Calculated properties

formula	symmetry	method	volume [A^3/atom]
trigonal N6TiW5	P3m1	HISS+SOC	11.5